Computed values

Crystal  Space group  Theory  Remark  Magnetic moment per formula unit [μB]
Ba$_3$NiO$_4$  Pmmm, orthorhombic  r2SCAN+U  -  0.00
Na$_{18}$PtV$_5$Cl$_{36}$  P-1, triclinic  DFT-HSE06  the magnetic order is undecided  11.00